| compound | symmetry | functional | Drude plasma frequency [eV] | Fermi velocity v_F (rms) [×10⁵ m/s] | electrical resistivity times electron MFP [×10⁻¹⁶ Ω m²] | lowest plasma frequency ω_p [eV] | maximum Drude plasma frequency [eV] | product of resistivity and electron mean free path along the most favourable axis [×10⁻¹⁶ Ω m²] |
|---|---|---|---|---|---|---|---|---|
| AlGa2Zr | P4/mmm | r²SCAN | 7.16 | 9.19 | 9.50 | 6.79 | 7.34 | 9.10 |
| NbTa2W | P4/mmm | r²SCAN | 7.87 | 6.25 | 5.28 | 7.56 | 8.03 | 5.01 |